Sb₂OSe₂ (#36) by HSE => calculated minimum direct energy gap 1.11 eV, calculated band gap in the presence of spin-orbit coupling 0.62 eV, calculated lowest direct energy gap with spin–orbit effects 0.87 eV
Cs₂KZn₂F₇ (#139) by HSE => calculated minimum direct energy gap 7.75 eV, calculated band gap in the presence of spin-orbit coupling 6.65 eV
TiSn3O8 (Immm) by HSE => calculated minimum direct energy gap 3.76 eV, calculated band gap in the presence of spin-orbit coupling 3.76 eV, calculated lowest direct energy gap with spin–orbit effects 3.76 eV
C₇H₇ClN₂ (#2) by HSE => calculated minimum direct energy gap 4.63 eV, calculated band gap in the presence of spin-orbit coupling 4.47 eV
orthorhombic calcium metagermanate perovskite by r²SCAN => calculated minimum direct energy gap 2.96 eV
C4H12Cu3N20 (P-1) by HSE => calculated minimum direct energy gap 2.45 eV
K₇SrY₂B₁₅O₃₀ (#155) by HSE => calculated minimum direct energy gap 6.26 eV, calculated band gap in the presence of spin-orbit coupling 6.22 eV
indium(I) chloride (#63) by HSE => calculated minimum direct energy gap 1.76 eV, calculated band gap in the presence of spin-orbit coupling 1.50 eV